Computed values

1. SrAg4Zn (P-6m2): PET-OMat-S (machine-learned potential) unit cell volume (Z = 1) 131.5 Å³
2. AgHg2GaO4 (I-42m): SevenNet-0 (machine-learned potential) unit cell volume (16 atoms) 260.2 Å³
3. Cd5ZnS4Se2 (Pmm2): LDA volume of the conventional unit cell (12 atoms) 289.4 Å³, volume per atom 24.11 Å³
4. wurtzite SiGe: PET-MAD-S 1.6 (machine-learned potential) cell volume V 85.62 Å³, number of formula units Z 2
5. LiCuO (I4/mmm, #139): HSE06 cell volume 274.1 Å³, number of formula units Z 8
6. C₅Sn₃ (R3m, #160): r2SCAN cell volume (hexagonal axes) 333.6 Å³, number of atoms in the cell 24, volume per atom 13.90 Å³
7. Ta₂AsP (Imm2, #44): SevenNet-0 (machine-learned potential) unit cell volume 135.1 Å³, number of formula units Z 2, volume per atom 16.89 Å³
8. MnTi2SnO6 (R3): PBEsol unit cell volume (hexagonal axes, 30 atoms) 347.9 Å³, volume per atom 11.60 Å³